1. Heusler Rh2MnSn (Fm-3m): DFT (r2SCAN) shear modulus 69.3 GPa, elastic modulus 185 GPa, transverse contraction ratio 0.34, crystallographic density Dx 10.3 g/cm^3, inverse volume compressibility 187 GPa, universal anisotropy index (5G_V/GR + KV/KR − 6) 1.7
2. thorium nitride iodide (P4/nmm, #129), N-on-I antisite defect (NI): r²SCAN+rVV10 with HSE06 band edges FWHM at 300 K of the luminescence from hole capture by a centre of charge -2 0.52 eV
3. Al3RhSc2Si2Y (Amm2, #38): DFT (r2SCAN) absorption cross section per particle volume (C_abs/V) for a small sphere immersed in water, 400 to 700 nm 11 μm²/μm³, absorption cross section per particle volume (C_abs/V) for a small sphere immersed in water, 700 to 1350 nm 3.9 μm²/μm³
4. germanium(111)–thallium interface: DFT (r2SCAN) interfacial energy γ 0.56 J/m2
5. BMgPd3 (P4/mbm, #127): DFT (r2SCAN) average partial charge on magnesium by Bader partitioning 1.60 e, average partial charge on palladium by Bader partitioning -0.58 e, average partial charge on boron by Bader partitioning 0.13 e
6. trigonal magnesium bromide (0001)/monoclinic ScAl3N4(010) [wurtzite (11-20)] heterostructure: r²SCAN+rVV10 with HSE06 band edges valence band lineup (film measured from the substrate) -2.09 eV, conduction band lineup (film measured from the substrate) -1.67 eV
7. O3SY3 (R-3, #148): HSE06 with spin–orbit coupling intrinsic a-axis thermopower at 900 K -588 μV K⁻¹, thermoelectric power of the undoped crystal parallel to the c axis at 900 K -649 μV K⁻¹
8. ordered CaMg0.5Zn1.5 (R-3m, #166): DFT (r2SCAN) real part of the dielectric function at 633 nm -17, ε2 at 633 nm 10
9. (01-18)-oriented GeS3Y4 surface (R-3m, #166): DFT (r2SCAN) E_vac − EF 2.84 eV
10. Ge4La2LiSi2 (Cmmm, #65): DFT (r2SCAN) absorption cross section per particle volume (C_abs/V) for a small sphere immersed in water, 400 to 700 nm 16 μm²/μm³, absorption cross section per particle volume (C_abs/V) for a small sphere immersed in water, 700 to 1350 nm 3.6 μm²/μm³
11. Rh3Y7 (P6_3mc, #186): DFT (r2SCAN) maximum ρλ over the transport axes 71.3 ×10⁻¹⁶ Ω m², transport spin polarization -13 %
12. (10-1)-oriented HfN3Sc2 surface (C2/m, #12): DFT (r2SCAN) E_vac − EF 1.99 eV
13. Se4SnTa2 (Imm2, #44): DFT (r2SCAN) E_form -0.75 eV atom⁻¹
14. eta-carbide-type Ni2OTi4: DFT (r2SCAN) Ti-projected mean phonon frequency 234 1/cm, Ni-projected mean phonon frequency 179 1/cm, O-projected mean phonon frequency 442 1/cm
15. KPbSe4Ta (P2_1/m, #11): r²SCAN+rVV10 volume per atom 30.8 Å³ per atom
16. film of tetragonal tribarium silicate (112) on rhombohedral zinc metatitanate (10-14): r²SCAN+rVV10 work of separation per unit area 0.727 J/m2, smallest cross-interface atomic separation 1.82 Å, interface dipole (ID) -1.84 eV
17. AgSnTlS3 (Cmcm), +1.6% biaxial strain in the (001) plane: DFT (r2SCAN) calculated bandgap energy 0.56 eV
18. Ga3O3(PO4) (R3m), interstitial Li: hybrid DFT (HSE06) (+/0) donor level above the valence band 5.37 eV, donor ionization energy (+/0) 0.06 eV
19. Sr2MgNiIn6 (P-3m1): DFT (r2SCAN) calculated bandgap energy 0.00 eV
20. Al3CoRu2 (P4/mmm, #123): DFT (LDA) average DOS within approximately ±0.2 eV of the Fermi level 0.679 states/eV per atom
21. AlSnZr6 (P4/mmm, #123): DFT (r2SCAN) ε2^inter(0.5 eV) 92, ε2^inter(0.75 eV) 63, ε2^inter(1 eV) 48, ε2^inter(1.25 eV) 35, ε2^inter(1.5 eV) 30, ε2^inter(2 eV) 20
22. AlO5Sr2V (Ima2, #46): r²SCAN+U and HSE06 (remark: signs depend on the cell's orientation) piezoelectric charge coefficient d15 -6.0 pC/N, piezoelectric charge coefficient d24 -2.4 pC/N, piezoelectric charge coefficient d31 -3.4 pC/N, piezoelectric charge coefficient d32 -0.5 pC/N, piezoelectric charge coefficient d33 2.0 pC/N
23. Ti2PtNiGe2 (R3m): SCAN+rVV10 volume per atom 15.8 Å³ per atom
24. C10H8N4O14SYb2 (C2/c, #15): r²SCAN+rVV10 Yb–O nearest-neighbor distance 2.24 Å
25. tetragonal Cr5B3(001) contact on cubic lithium bromide (100): r²SCAN+rVV10 with HSE06 band edges (remark: this method failed a lab check: a barrier's change between two metals on one substrate) n-type Schottky barrier height 1.61 eV, p-type Schottky barrier height 4.52 eV
26. Cu4RbSe3 (P4/mmm, #123), Cu-site Zn (ZnCu), 1/16 substitution: DFT (LDA) average DOS within approximately ±0.4 eV of the Fermi level 0.392 states/eV per atom
27. ordered Sn0.5GeSi1.5N4 (R-3m, #166): LDA (VWN) calculated bandgap energy 1.83 eV
28. ordered HgSn0.5Ge0.5As1.5P0.5 (P1, #1): BEEF-vdW E_form 0.09 eV atom⁻¹
29. ordered Sn0.5Ge0.25Si0.25As (I-42m, #121): DFT-PBEsol (remark: doubtful: it relaxed to a cell whose proportions differ from the given one's by over 8%) average DOS within approximately ±0.2 eV of the Fermi level 0.364 states/eV per atom, C11 107.7 GPa, C12 66.79 GPa, C13 34.51 GPa, C33 28.75 GPa, C44 15.28 GPa
30. AuGaTe2 (Ibam, #72): r²SCAN+rVV10 g(EF) 0.006 per eV per atom
31. C4LaN8RbSi (I-4, #82): hybrid DFT (HSE06) ε∞ 2.98, RI 1.73, linear birefringence 0.196, electronic zero-frequency reflectivity R(0) 0.071, electronic polarizability volume 23.6 Å³ per formula unit
32. trigonal neodymium oxysulfide (0001)/orthorhombic tantalum(V) nitride (001) heterostructure: r²SCAN+rVV10 with HSE06 band edges (remark: 4f levels left out) valence band lineup (film measured from the substrate) -0.395 eV, conduction band lineup (film measured from the substrate) 1.26 eV